Calculated properties

Mo2RuB2 in Pnnm by r²SCAN → rigidity modulus 166 GPa, Young modulus 424 GPa, Poisson ratio 0.28, crystal density 9.49 g/cm3, bulk modulus 318 GPa, A^U 0.24
Mg3Pb4S7 in R-3m, No. 166, [0001] axis strained uniaxially by +2.25% by GGA-PBEsol → density of states within about 0.4 eV of the Fermi energy 0.058 states/eV per atom, strain energy E_s 2.788 meV atom⁻¹, uniaxial stress (tension positive) 1.825 GPa
Ag6Al6Ca in Immm, No. 71 by r²SCAN → elastic tensor component C11 137 GPa, elastic tensor component C12 59.2 GPa, elastic tensor component C13 61.3 GPa, elastic tensor component C22 181 GPa, elastic tensor component C23 47.1 GPa, elastic tensor component C33 155 GPa
ordered ScSe0.2S0.8 in R-3m, No. 166, bromine at the selenium position, on 1 of 4 sublattice sites by r2SCAN+SOC → density of states within about 0.4 eV of the Fermi energy 0.528 states/eV per atom
F4MgMn in Cmmm, No. 65 by r2SCAN+U → Weiss constant θ 3.2 K
AlIr2TaY in I-4m2, No. 119 by r²SCAN → principal component of the electric field gradient at the yttrium site 7.60 ×10²¹ V/m², EFG asymmetry parameter η at the Y site 0.00, principal component of the electric field gradient at the tantalum site 5.38 ×10²¹ V/m², EFG asymmetry parameter η at the Ta site 0.00, unsigned quadrupole coupling constant (QCC) of Ta 412 MHz, highest zero-field quadrupole resonance frequency of the Ta nuclei 88.4 MHz
CsF2Tl in C2/m, No. 12 by r²SCAN → principal component of the electric field gradient at the cesium site 4.37 ×10²¹ V/m², EFG asymmetry parameter η at the Cs site 0.36, unsigned quadrupole coupling constant (QCC) of Cs 0.363 MHz, highest zero-field quadrupole resonance frequency of the Cs nuclei 0.077 MHz, principal component of the electric field gradient at the thallium site -20.1 ×10²¹ V/m², EFG asymmetry parameter η at the Tl site 0.38
Hf4PdPt in P4/mmm, No. 123 by MACE-MPA-0 (machine-learned potential) (remark: without LO-TO splitting) → maximum zone-center phonon frequency (no LO-TO splitting) 168 1/cm
Co2La3Ni7 in R-3m, No. 166 by r²SCAN → plasma energy ħω_p 1.77 eV, v_F,rms 1.41 ×10⁵ m/s, ρλ 24.7 ×10⁻¹⁶ Ω m², ω_p,min 1.17 eV, Drude plasma energy (maximum over directions) 2.00 eV, ρλ product along the best axis 19.5 ×10⁻¹⁶ Ω m²
film of orthorhombic Cu3Sn(001) on tetragonal NbP(001) by r2SCAN+rVV10 → d_min (film–substrate) 2.52 angstrom
Ba3Se2Sr3Te4 in C2, No. 5 by GGA-PBEsol → ε_s 14.9
ordered Ag2ZnSiSe3.875S0.125 in P1, No. 1 by r2SCANh → magnetic moment 0.00 μ_B/atom
ordered In0.5Al0.5N in P3m1, No. 156, [1-100] axis strained uniaxially by +0.8% by DD-r2SCANH → theoretical bandgap energy 2.39 eV; vs experiment: In0.5Al0.5N (alloy, wurtzite, P63mc): optical gap = 2.56 eV (film, sputtered on sapphire, degenerate n-type 10^20-10^21 cm-3, Burstein-Moss shifted)
C16H14CoN8 in P21/c by r2SCAN+rVV10 → 1s-projected electron count per H site in the occupied bands 0.7, mean energy of the filled hydrogen 1s states measured from the valence band edge -6.34 eV
Ag2HgS2Se2Sn in Amm2, No. 38 by HSE06 (remark: doubtful: it includes the strain energy of another functional's geometry) → E − E(Fmm2 ordering) 1.099 meV atom⁻¹
Ir2NbO8V in Pmmm, No. 47 by GGA-PBEsol → theoretical bandgap energy 0.00 eV
LiInSn2Br6 in R3 by r2SCAN+rVV10 → hole effective mass in the ab plane 0.46 m_0, hole effective mass along [001] 0.47 m_0
ordered Ga0.75Al0.25P0.25As0.75 in Pmm2, No. 25, uniaxially strained by +1.5% along [010], zero transverse strain by r2SCAN+D3(BJ) (remark: doubtful) → one-third of the trace of the high-frequency dielectric tensor 10.28, directionally averaged long-wavelength refractive index 3.206
MgNbPd2 in P4/mmm, No. 123 by r²SCAN → width of the hyperbolic frequency range 0.00 eV, average interband contribution to Im(ε) in the 800–2500 nm range 43
N7Th2U2 in Fd-3m, No. 227 by r²SCAN → interband imaginary permittivity ε″ at 3 eV 7.9, interband imaginary permittivity ε″ at 5 eV 8.3
Ca19In8N7 in Fm-3m, No. 225 by r²SCAN → Fermi-level DOS projected onto Ca 3d orbitals (per eV per Ca atom) 0.14, Fermi-level DOS projected onto In 5s orbitals (per eV per In atom) 0.00, Fermi-level DOS projected onto In 5p orbitals (per eV per In atom) 0.26, Fermi-level DOS projected onto N 2p orbitals (per eV per N atom) 0.025
In2Ti2O7 in C2/m, N on O's site, site 4i at 0.43 0 0.73 by r2SCAN with HSE06 band edges → E(-/0) - E_VBM 2.09 eV, E_CBM - E(-/0) 2.77 eV
Mn3(SeO3)3·H2O in P-1 by r2SCAN+U → energy separation to the next valence band of the same spin 0.30 eV
C20H24N4O6 in P-1, No. 2 by r2SCAN+rVV10 → effective mass of electrons at an angle of 2° to [1−10] 7.8 m_0
Ca3YS4 in Pmmm by r²SCAN → first-neighbor distance r(Y–S) 2.79 angstrom, first-neighbor distance r(Ca–S) 2.81 angstrom
BaAl2Ge2 in Pnma by r2SCAN+rVV10 → crystal density 4.69 g/cm3, E_compound − E_competing phases -120 meV atom⁻¹, E_coh 4.07 eV/atom, Fermi-level density of states 0.06 per eV per atom
Al3Cd2CrO8 in R-3m, No. 166, +1.12% [11-20]/[0001] shear strain by PBEsol+DMFT → largest long-lived d-shell local moment in the paramagnetic state 2.969 μ_B, highest instantaneous on-site magnetic moment of the d electrons 3.098 μ_B
1T-PtS2 in P-3m1, No. 164, niobium at the platinum position, on 1 of 9 sublattice sites by rVV10 (remark: doubtful) → substitution energy -0.91 eV
La3O6V in Cmc21, No. 36 by r2SCAN+U (remark: without scattering by spins) → κ_ph,a (300 K, r2SCAN+U BTE) 2.54 W/(m·K), b-axis lattice thermal conductivity κ_l at T = 300 K from Boltzmann transport theory at the r²SCAN+U level 2.13 W/(m·K), κ_L along c at 300 K (r2SCAN+U, phonon BTE) 3.36 W/(m·K), largest eigenvalue of κ_lat (r2SCAN+U, phonon BTE, T = 300 K) 3.36 W/(m·K), average lattice thermal conductivity of the isotopically pure crystal at 300 K (BTE, r2SCAN+U) 2.68 W/(m·K)
CeFeSi2 in P-1, No. 2 by r²SCAN → incompressibility 90 GPa
MnS6Y2Zr in R3, No. 146, spin spiral, turn angle 120° by LDA → magnetic moment 0.00 μ_B/atom
S3Sc2 in C2/m, No. 12, temperature: 300 K by r²SCAN → frequency below which phonons contribute 50% of κ_L in 100 nm grains 86 1/cm, frequency below which phonons contribute 90% of κ_L in 100 nm grains 218 1/cm